{"formula": "In1 Sb1 Te3", "sg": "R3m, rhombohedral", "xc": "r²SCAN+rVV10 and r²SCAN", "C11 [GPa]": 67.1, "C12 [GPa]": 29.9, "C13 [GPa]": 18.5, "C33 [GPa]": 31.8, "C44 [GPa]": 6.1, "C14 [GPa]": 1.8}
{"formula": "Ba1 Mg4 Zn1", "sg": "Pmma, orthorhombic", "xc": "r2SCAN", "Ba-5d N(E_F) per eV per Ba atom": 1.04, "Zn-3d N(E_F) per eV per Zn atom": 0.004}
{"formula": "As1 O6 Sr3", "sg": "Cmc2₁, orthorhombic", "xc": "r²SCAN shifted to the HSE06 gap", "refractive index for 589 nm light polarised parallel to the a-axis": 1.74, "RI at 589 nm (along b)": 1.72, "refractive index n_c at 589 nm": 3.08}
{"formula": "4H-SnSe₂", "case": "T = 300 K", "xc": "r²SCAN+rVV10", "median mean free path of heat carriers [nm]": 33, "median group velocity of heat-carrying phonons [km s⁻¹]": 2.2, "median lifetime of heat-carrying phonons [ps]": 10}
{"formula": "Ti2 V1 Zn1", "sg": "P4/mmm, tetragonal", "xc": "MACE-MPA-0 (machine-learned potential)", "atomic volume [Å3/atom]": 15}
{"formula": "Ba2 In1 Pt1", "sg": "Amm2, orthorhombic", "xc": "r2SCAN", "average volume of barium atoms by Bader partitioning [Å3]": 32.3, "average volume of platinum atoms by Bader partitioning [Å3]": 39.5, "average volume of indium atoms by Bader partitioning [Å3]": 37.0}
{"formula": "H7 Rb3 Ru1", "sg": "Fmm2, orthorhombic", "xc": "r2SCAN", "formation energy relative to the convex hull [meV/atom]": 0.0, "cohesion energy [eV/atom]": 2.58, "volumetric mass density [g cm⁻³]": 3.57}
{"formula": "As1 K2 Li4 Sb1", "sg": "Pmm2, orthorhombic", "case": "ε_biax = +0.75% in the (001) plane", "xc": "PBEsol+D3(BJ)", "E(ε) − E(0) [meV/atom]": 0.417, "avg. in-plane stress (+ = tension) [GPa]": 0.427}
{"formula": "HfO2", "sg": "Pca21", "case": "vacancy of Hf next to interstitial H", "xc": "HSE06", "remark": "the host may rearrange around v_Hf–H_i(0)", "transition level ε(0/−) measured from the VBM [eV]": 1.61, "transition level ε(0/−) measured down from the CBM [eV]": 4.47}
{"formula": "CaAgBiCl6", "sg": "P-31c", "xc": "r²SCAN+rVV10", "Cl 3p-band center vs. VBM (occupied states) [eV]": -2.36}
{"formula": "Ba2 H4 Ni1", "sg": "C2/c, monoclinic", "xc": "HSE06", "calculated direct band gap [eV]": 1.39, "calculated band gap with SOC [eV]": 1.30}
{"formula": "zinc-blende Ge₀.₅Si₀.₅ (210)", "xc": "r²SCAN+rVV10", "specific surface energy [J/m^2]": 1.5}